Simulation summary

Crystal  Space group  Case  Functional  Remark  Maximum power factor divided by relaxation time at room temperature [×10¹⁰ W/(m K² s)]  Maximum power factor divided by relaxation time at 600 K [×10¹⁰ W/(m K² s)]  Maximum power factor divided by relaxation time at 900 K [×10¹⁰ W/(m K² s)]
RbLiCrO4  P31c  electrons  r²SCAN + SOC  The electrons are so heavy that they may hop rather than move in bands, which the calculation assumes  11  10  8.4